{"compound": "BaSrAgBi", "space_group": "F-43m", "method": "r²SCAN+rVV10", "atomic volume [Å³/atom]": 34.1}
{"compound": "Zr₃Ni₄Bi₄", "space_group": "I-42m", "method": "r2SCAN meta-GGA", "effective hole mass parallel to the ab plane [m_0]": 0.47, "m*h,∥c [m_0]": 42}
{"compound": "Mg₃Au₄Al₂", "space_group": "C2/m", "method": "r2SCAN meta-GGA", "gold 5d occupation number per atom": 9.7, "Au 5d-band center vs. EF (occupied states) [eV]": -5.37, "aluminum 3p occupation number per atom": 2.8, "Al 3p-band center vs. EF (occupied states) [eV]": -3.79}
{"compound": "La₆In₅Sn", "space_group": "Cmmm", "method": "r2SCAN meta-GGA", "imaginary part of the dielectric constant due to interband transitions at 0.5 eV": 33, "imaginary part of the dielectric constant due to interband transitions at 0.75 eV": 42, "imaginary part of the dielectric constant due to interband transitions at 1 eV": 52, "imaginary part of the dielectric constant due to interband transitions at 1.25 eV": 41, "imaginary part of the dielectric constant due to interband transitions at 1.5 eV": 33, "imaginary part of the dielectric constant due to interband transitions at 2 eV": 19}
{"compound": "YOF (yttrium oxide fluoride)", "space_group": "P2₁/c", "system": "native Y interstitial", "method": "r²SCAN with HSE06 band edges", "remark": "further charges may be stable", "charge-state transition level (+3/+2) referenced to the VBM [eV]": 3.93, "charge-state transition level (+3/+2) under the CBM [eV]": 2.73, "charge-state transition level (+2/+1) referenced to the VBM [eV]": 4.48, "charge-state transition level (+2/+1) under the CBM [eV]": 2.18, "charge-state transition level (+1/0) referenced to the VBM [eV]": 5.52, "charge-state transition level (+1/0) under the CBM [eV]": 1.14}
{"compound": "CdSbP", "space_group": "C2", "method": "DFT (PBEsol)", "bulk modulus B [GPa]": 40}
{"compound": "YbOsO3", "space_group": "Cmcm", "method": "r2SCAN meta-GGA", "mean Bader effective charge QB of Yb [e]": 1.91, "mean Bader effective charge QB of Os [e]": 1.69, "mean Bader effective charge QB of O [e]": -1.20}
{"compound": "LaGe₂ (lanthanum digermanide)", "space_group": "P6/mmm", "method": "r²SCAN+rVV10", "net magnetization [μB/atom]": 0.00}
{"compound": "NaSr₃CBr₃", "space_group": "I4₁32", "method": "HSE06 hybrid DFT", "theoretical VBM–CBM gap [eV]": 0.94}
{"compound": "Ti₆RuSi₂", "space_group": "P-62m", "method": "r2SCAN meta-GGA", "shear modulus G [GPa]": 72.4, "modulus of elasticity [GPa]": 186, "Poisson ratio": 0.29, "D_calc [g/cc]": 5.23, "modulus of hydrostatic compression [GPa]": 144, "universal elastic anisotropy (AU)": 0.16}
{"compound": "ZrCuZn2", "space_group": "Cmcm", "method": "r2SCAN meta-GGA", "enthalpy of formation [eV atom⁻¹]": -0.27}
{"compound": "CoPt₃", "space_group": "Pm-3m", "system": "biaxially strained by +3% in the (001) plane, cell otherwise fixed", "method": "r2SCAN meta-GGA", "mean nearest-neighbor separation [Å]": 2.778, "shortest center-to-vertex distance in the Co coordination polyhedron [Å]": 2.778, "maximum distance from Co to its first-shell neighbors [Å]": 2.819}
{"compound": "CuAlBr4", "space_group": "P-42c", "system": "at 300 K", "method": "r²SCAN+rVV10", "κL,a [W/(m·K)]": 0.63, "κL along b [W/(m·K)]": 0.63, "phonon thermal conductivity parallel to c [W/(m·K)]": 0.95}
{"compound": "La₃Ga₃Al₂SnO₁₄", "space_group": "P321", "method": "r2SCAN meta-GGA", "average Bader volume of La [Å3]": 18.9, "average Bader volume of Ga [Å3]": 8.0, "average Bader volume of Al [Å3]": 3.5, "average Bader volume of Sn [Å3]": 9.7, "average Bader volume of O [Å3]": 14.6}
{"compound": "Ba₂GaSbS₅", "space_group": "Cmc2₁", "method": "r²SCAN + SOC", "r2SCAN-calculated gap including spin-orbit effects [eV]": 1.49}
{"compound": "W5MnIr6", "space_group": "Immm", "method": "r2SCAN meta-GGA", "ωp [eV]": 4.15, "rms electron group velocity at EF [×10⁵ m/s]": 4.87, "resistivity–mean free path product (ρλ) [×10⁻¹⁶ Ω m²]": 15.2, "lowest Drude plasma frequency [eV]": 3.36, "maximum Drude plasma frequency [eV]": 5.20, "ρλ product along the best axis [×10⁻¹⁶ Ω m²]": 9.20}